DFT results

Q: What does r2SCAN+rVV10 with HSE06 band edges give for a La-for-Hg substitution (LaHg) in stannite Cu₂HgSnTe₄ (at the chemical potential limit most favorable to the defect)?
A: The energy of defect formation with the Fermi level at the gap centre is 1.71 eV.

Task: estimate the r2SCAN with HSE06 band edges result for Se on Zn's site in Zn3SeS2 (Cc) (site 4a at 0.02 0.41 0.01, in the growth that favours it most).
Answer: energy of defect formation with the Fermi level at the gap centre 2.23 eV